Computed values

Sc2MgCu in P4/mmm
functional: DFT (r2SCAN)
shear modulus: 35.7 GPa
Young's modulus: 90.3 GPa
Poisson ratio: 0.26
density: 3.63 g/cm³
hydrostatic bulk modulus: 62.7 GPa
universal anisotropy index: 1.3

triclinic C20H30N4O10 in P-1, no. 2
functional: r2SCAN+rVV10
electron effective mass: 12.00 electron masses

monoclinic Ag1 I6 Np1 in C2/m, no. 12
functional: r2SCAN+rVV10
states at the Fermi level: 0.25 per eV per atom

monoclinic Bi2 Pd8 Te1 in C2/m, no. 12
functional: DFT (r2SCAN)
permittivity at 633 nm (ε1): -4.7
permittivity at 633 nm (ε2): 19

monoclinic C3 Ge3 Nb2 Ta4 in C2/c, no. 15
functional: DFT (r2SCAN)
plasma frequency: 4.45 eV
rms Fermi velocity: 5.93 ×10⁵ m/s
resistivity times mean free path: 15.7 ×10⁻¹⁶ Ω m²
lowest plasma frequency: 4.36 eV
highest plasma frequency: 4.61 eV
resistivity times mean free path along best axis: 14.7 ×10⁻¹⁶ Ω m²

Ce2GeBr2 in P-3m1
functional: r2SCAN+D3(BJ)
density of states within about 0.2 eV of the Fermi level: 2.284 states/eV per atom
spin polarisation near the Fermi level: 97.32 %
largest spin moment on one atom: 0.921 μB

tetragonal Rh1 S4 V1 in P41, no. 76
functional: HSE06+D3
formation energy: -0.78 eV per atom

tetragonal B1 Cu2 Ga1 Se4 in I-4, no. 82, for T = 600 K
functional: DFT (r2SCAN)
cubic forces at classical thermal displacements percent of harmonic: 26
four phonon percent of heat carrying phonons scattering: 16
tunnelling percent of conductivity: 8